DFT results

Q: What does SG4 give for trigonal PtSn3Te8 in P-3m1, no. 164?
A: The volume of the unit cell is 336.0 Å³ and the number of formula units Z is 1.

Q: What does PBEsol give for tetragonal BiInO8V2 in I-4, no. 82?
A: The unit cell volume is 282.0 Å³, the number of atoms in the cell is 24 and the volume per atom is 11.75 Å³.

Q: What does MS0 give for orthorhombic BGa2P3 in Cmc2_1, no. 36?
A: The volume of the conventional unit cell (24 atoms) is 405.3 Å³.

Q: What does r2SCAN+U give for Li2MnCrO4 in C2/c?
A: The volume of the unit cell (32 atoms) is 286.1 Å³.

Q: What does rev-vdW-DF2 give for PtTe in R-3m?
A: The cell volume (hexagonal axes) is 293.2 Å³ and the number of formula units Z is 6.

Task: estimate the PBEsol result for triclinic Ag4CdHgS4Se4Sn2 in P1, no. 1.
Answer: volume of the unit cell (16 atoms) 407.7 Å³

Q: What does EAM (force field) give for L12 PbPd3?
A: The cell volume is 72.72 Å³, the number of formula units Z is 1 and the volume per atom is 18.18 Å³.

Q: What does r2SCAN give for triclinic AlBr6Y in P-1, no. 2?
A: The unit cell volume (Z = 2) is 579.4 Å³.

Task: estimate the revTPSS result for monoclinic B5BaKO9 in P2_1/c, no. 14.
Answer: conventional cell volume 819.2 Å³ and number of formula units Z 4

Q: What does r2SCAN+U+rVV10 give for monoclinic Cl6Cu2K2Tl in C2/m, no. 12?
A: The conventional cell volume (Z = 2) is 621.7 Å³ and the volume per atom is 28.26 Å³.

Q: What does LDA give for tetragonal CdGa2S4 in I-4, no. 82?
A: The volume of the unit cell is 299.1 Å³, the number of atoms in the cell is 14 and the volume per atom is 21.36 Å³.

Q: What does r2SCAN give for Sc2GeTe in R-3m?
A: The conventional cell volume (hexagonal axes, 12 atoms) is 280.8 Å³ and the volume per atom is 23.40 Å³.

Task: estimate the rev-vdW-DF2 result for rhombohedral GaInN2 in R-3m, no. 166.
Answer: unit-cell volume (hexagonal axes) 137.4 Å³, number of formula units Z 3 and volume per atom 11.45 Å³

Q: What does SCAN give for tetragonal CrMoN in P4/nmm, no. 129?
A: The unit cell volume (6 atoms) is 63.01 Å³.

Q: What does SevenNet-l3i5 (machine-learned potential) give for hexagonal Bi2O9Si3 in P6_3/m, no. 176?
A: The unit cell volume is 404.0 Å³ and the number of formula units Z is 2.

Q: What does r2SCAN give for trigonal AgScSe2 in P-3m1, no. 164?
A: The unit-cell volume (4 atoms) is 87.28 Å³.

Q: What does PBEsol give for orthorhombic O6Pb2SnTi in Pmm2, no. 25?
A: The volume of the unit cell is 131.4 Å³ and the number of formula units Z is 1.

Q: What does r2SCAN give for cubic InPt2Y in Fm-3m, no. 225?
A: The unit cell volume is 309.1 Å³ and the number of formula units Z is 4.

Q: What does PBE give for hexagonal C3OsTa4 in P6_3/mmc, no. 194?
A: The unit-cell volume (Z = 2) is 202.2 Å³.

Q: What does SevenNet-0 (machine-learned potential) give for tetragonal LuSbSe in I4/mmm, no. 139?
A: The unit cell volume (12 atoms) is 299.8 Å³ and the volume per atom is 24.99 Å³.

Task: estimate the r2SCAN result for NdPO4 in P21/c.
Answer: cell volume (24 atoms) 294.7 Å³ and volume per atom 12.28 Å³

Task: estimate the PBE result for trigonal AgAu5Sn6 in P-3m1, no. 164.
Answer: unit cell volume 284.8 Å³ and number of formula units Z 1

Task: estimate the r2SCAN result for rhombohedral Mo2Nb3W2 in R-3m, no. 166.
Answer: unit-cell volume (hexagonal axes) 347.6 Å³ and number of atoms in the cell 21

Task: estimate the PET-OMat-S (machine-learned potential) result for tetragonal AlLa6Sn in P4/mmm, no. 123.
Answer: volume of the conventional unit cell 252.0 Å³ and number of formula units Z 1